* RuSeS (P2_13, #198): r2SCAN meta-GGA average QTAIM charge of Ru 0.54 e, average QTAIM charge of Se -0.09 e, average QTAIM charge of S -0.44 e
* Zr2N2S (P-3m1): HSE06 + SOC thermopower S (undoped, a direction, 900 K) -326 μV K⁻¹, Seebeck coefficient S_c of the undoped material at 900 K 278 μV K⁻¹
* Mn2NbO3(PO4) (Cm): r2SCAN+U Pugh's ratio B/G 2.78, v_l 6.42 km/s, speed of sound (transverse waves) 3.17 km/s, Debye sound velocity v_D 3.56 km/s, Debye temperature 453 K, κ_ph,min 1.3 W m-1 K-1
* Mg4Te3Se (R3m, #160), holes in the valence band: HSE06 + SOC Seebeck coefficient at 600 K and a carrier concentration of 1e+18 cm⁻³ 542 μV K⁻¹, Seebeck coefficient at 600 K and a carrier concentration of 1e+19 cm⁻³ 346 μV K⁻¹, Seebeck coefficient at 600 K and a carrier concentration of 1e+20 cm⁻³ 170 μV K⁻¹, Seebeck coefficient at 600 K and a carrier concentration of 1e+21 cm⁻³ 86 μV K⁻¹